Simulation summary

| Compound | Symmetry | Case | Method | Remark | Result |
|---|---|---|---|---|---|
| intermetallic Y2RhPt5 | Pbam | - | DFT (LDA) | - | average DOS within approximately ±0.4 eV of the Fermi level 0.798 states/eV per atom |
| intermetallic Rh2Ir3Pt3 | C222 | - | DFT (r2SCAN) | - | average DOS within approximately ±0.4 eV of the Fermi level 1.215 states/eV per atom; shear modulus (VRH average) 156.2 GPa; E_VRH 402.2 GPa; mixing energy relative to RhPt3 and RhIr3 in the I4/mmm structure 34.49 meV atom⁻¹; VRH Poisson's ratio 0.287; vL (polycrystal) 5.162 km s⁻¹ |
| Sc3InS | Pm-3m | neutral In-on-S antisite, 40-atom cell | DFT-PBEsol | - | average DOS within approximately ±0.4 eV of the Fermi level 0.552 states/eV per atom |
| intermetallic LaRhGa | P4/nmm | Ge-on-Ga substitution, 1 out of 8 | DFT-PBEsol | - | average DOS within approximately ±0.4 eV of the Fermi level 0.681 states/eV per atom |
| Ga2SbS4 | I4/m | As substituting for Sb, 1 in 4 | mTASK | doubtful: the average over energy may be far from the value at the Fermi level itself, and can even change the other way | average DOS within approximately ±0.4 eV of the Fermi level 0.383 states/eV per atom |
| Sr2RhPtN (strontium rhodium platinum nitride) | P4/mmm | O-on-N substitution, 1 out of 6 | hybrid DFT (HSE06) | - | average DOS within approximately ±0.4 eV of the Fermi level 0.206 states/eV per atom |
| NiPdIr4Si4 (nickel palladium iridium silicide) | C2/m | - | DFT (LDA) | - | average DOS within approximately ±0.4 eV of the Fermi level 0.440 states/eV per atom |
| Ca3W2N6 (calcium tungsten nitride) | I4/mmm | - | MS0 | - | average DOS within approximately ±0.4 eV of the Fermi level 0.079 states/eV per atom |
| B2 TiRu | - | Cu-on-Ru substitution, 1 out of 16 | DFT (r2SCAN) | - | average DOS within approximately ±0.4 eV of the Fermi level 0.342 states/eV per atom |
| intermetallic HfIr2Zn | Fm-3m | neutral Zn vacancy, simulation box of 32 atoms | DFT-PBEsol | doubtful | average DOS within approximately ±0.4 eV of the Fermi level 0.269 states/eV per atom |
| EuZn2Si2 (europium zinc silicide) | Fmmm | - | BLYP+U+SOC | - | average DOS within approximately ±0.4 eV of the Fermi level 0.249 states/eV per atom; maximum spin magnetic moment on a single atom 6.689 μB; maximum absolute local orbital moment 0.039 μB |
| TaZn7 | Fm-3m | - | r²SCAN+rVV10 | - | average DOS within approximately ±0.4 eV of the Fermi level 0.291 states/eV per atom |